crystal; space group; method; result
tetragonal FeMg₈Sc₂; P4/mmm, tetragonal; DFT-PBE; "cell volume 245.1 Å³; number of formula units Z 1"
tetragonal dysprosium orthovanadate; I4₁/amd, tetragonal; PBEsol+U; cell volume V (Z = 4) 317.1 Å³